| Formula | Symmetry | Case | Functional | Remark | Result |
|---|---|---|---|---|---|
| La<sub>2</sub>TeSeHF | Imm2 | - | LDA | doubtful | hole eff. mass (directional harmonic avg.) 0.694 m_e |
| Be<sub>2</sub>CuAlTe<sub>4</sub> | I-42m | - | TASK | - | hole eff. mass (directional harmonic avg.) 0.380 m_e |
| C<sub>8</sub>H<sub>6</sub>Te<sub>2</sub> | P2<sub>1</sub>/c | - | PBEsol | doubtful | hole eff. mass (directional harmonic avg.) 1.259 m_e |
| Sr2PdSe | R-3m | - | PBEsol | - | hole eff. mass (directional harmonic avg.) 0.218 m_e; arithmetic mean of the Voigt and Reuss shear moduli 22.02 GPa; polycrystalline Young's modulus (Hill) 56.13 GPa; second-order elastic constant C<sub>11</sub> 68.16 GPa; second-order elastic constant C<sub>12</sub> 23.04 GPa |
| β-tetrathiafulvalene (C<sub>6</sub>H<sub>4</sub>S<sub>4</sub>) | - | at 1 GPa | r2SCAN+D3(BJ) | - | hole eff. mass (directional harmonic avg.) 2.093 m_e |
| Ga3Al2N4P | Cm | - | r2SCAN | - | hole eff. mass (directional harmonic avg.) 0.388 m_e |
| FeC4O4 | Ibam | +2% uniaxial strain along [100], other dimensions held | MS-PBEl | - | hole eff. mass (directional harmonic avg.) 3.499 m_e |
| GaAsS4 | I-4 | - | HISS+SOC | doubtful | hole eff. mass (directional harmonic avg.) 0.633 m_e |
| LiH<sub>3</sub>NBr | P2<sub>1</sub> | - | HSE06+D3 | doubtful | hole eff. mass (directional harmonic avg.) 1.351 m_e |
| C8H8OSe2 | P-1 | at 2 GPa | LDA | - | hole eff. mass (directional harmonic avg.) 2.135 m_e |
| YCuSnS3 | Ama2, orthorhombic | - | BEEF-vdW | - | hole eff. mass (directional harmonic avg.) 0.882 m_e |
| Sn<sub>2</sub>HfSe<sub>5</sub>S | Cm | - | r2SCAN+rVV10 | doubtful | hole eff. mass (directional harmonic avg.) 0.380 m_e |
| Ba<sub>2</sub>CaZn<sub>3</sub>O<sub>3</sub>S<sub>3</sub> | R3 | - | PBEsol | - | hole eff. mass (directional harmonic avg.) 0.468 m_e; arithmetic mean of the Voigt and Reuss shear moduli 27.94 GPa; polycrystalline Young's modulus (Hill) 73.30 GPa; max. Γ phonon freq. (computed cell) 532.5 cm^-1; E<sub>mix</sub> (ref. BaZnOS and CaZnOS, both P3m1) -4.783 meV per atom; Poisson's ratio (Voigt–Reuss–Hill average) 0.312 |
| AgCdSbS4 | I-4 | - | r2SCAN | - | hole eff. mass (directional harmonic avg.) 1.025 m_e; arithmetic mean of the Voigt and Reuss shear moduli 9.93 GPa; polycrystalline Young's modulus (Hill) 26.38 GPa; second-order elastic constant C<sub>11</sub> 33.77 GPa; second-order elastic constant C<sub>12</sub> 16.23 GPa |
| BaPBiO<sub>6</sub> | P312 | - | PBEsol | doubtful | hole eff. mass (directional harmonic avg.) 4.599 m_e |
| beta-SrCN<sub>2</sub> | - | at 2 GPa | TPSS | - | hole eff. mass (directional harmonic avg.) 0.878 m_e |
| KY<sub>2</sub>NbO<sub>6</sub> | R3 | - | r2SCAN | doubtful | hole eff. mass (directional harmonic avg.) 2.629 m_e |
| InAsO<sub>4</sub> | P2<sub>1</sub>/c | - | rSCAN | - | hole eff. mass (directional harmonic avg.) 1.601 m_e |
| Ba<sub>2</sub>CaV<sub>2</sub>O<sub>8</sub> | R-3m | - | r2SCAN+D3(BJ) | doubtful | hole eff. mass (directional harmonic avg.) 3.116 m_e |
| Rb2ZnGeTe4 | I-42m | - | LDA | doubtful: the gap is so narrow that the bands may be inverted | hole eff. mass (directional harmonic avg.) 0.621 m_e |
| CsRbHfBr<sub>4</sub>I<sub>2</sub> | Cm | - | MS-PBEl | doubtful | hole eff. mass (directional harmonic avg.) 2.355 m_e |
| ZrSi<sub>3</sub>C<sub>4</sub> | R3m | - | rev-vdW-DF2 | - | hole eff. mass (directional harmonic avg.) 0.706 m_e |
| CsLi2Cl3 | P-4m2 | - | r2SCAN | doubtful | hole eff. mass (directional harmonic avg.) 2.176 m_e |
| CuAg<sub>2</sub>VS<sub>3</sub>Se | Cm | - | PBEsol | - | hole eff. mass (directional harmonic avg.) 0.758 m_e; arithmetic mean of the Voigt and Reuss shear moduli 15.48 GPa; polycrystalline Young's modulus (Hill) 40.34 GPa; Poisson's ratio (Voigt–Reuss–Hill average) 0.303; polycrystalline P-wave velocity 3.494 km s⁻¹ |
| Cu<sub>2</sub>Ga<sub>2</sub>Se<sub>2</sub>TeS | P1 | - | PBEsol | - | hole eff. mass (directional harmonic avg.) 0.149 m_e |
| Ac<sub>4</sub>SeS<sub>3</sub>Cl<sub>4</sub> | P-43m | - | PBEsol | doubtful | hole eff. mass (directional harmonic avg.) 1.350 m_e |
| C<sub>10</sub>HgMn<sub>2</sub>O<sub>10</sub> | P-1 | at 1.5 GPa | r2SCAN+rVV10 | - | hole eff. mass (directional harmonic avg.) 3.187 m_e |
| MgTiRhGa | F-43m | - | LDA (VWN) | - | hole eff. mass (directional harmonic avg.) 0.914 m_e |
| Al3P2As | P3m1 | - | PBEsol+D3 | - | hole eff. mass (directional harmonic avg.) 0.304 m_e |
| Pb3SSe2 | P21/m | - | OFR2 | doubtful | hole eff. mass (directional harmonic avg.) 0.141 m_e |
| RbMgScCl6 | P312 | - | TASK | doubtful | hole eff. mass (directional harmonic avg.) 3.451 m_e |
| Ba3PbTa2O9 | P-3m1 | - | r2SCAN | - | hole eff. mass (directional harmonic avg.) 0.551 m_e |